Simulation summary

Y6C2I7 (space group C2/m) by r²SCAN+rVV10 → total spin moment 0.68 μB/formula unit
CuAgOS (space group P21/m) by r2SCAN → total spin moment 0.00 μB/formula unit
MnCsF4 (space group P4/n) by r2SCAN (remark: the magnetic order is undecided) → total spin moment 4.00 μB/formula unit
PbCoFe2 (space group F-43m) by BEEF-vdW (remark: another spin order may be lower) → total spin moment 6.06 μB/formula unit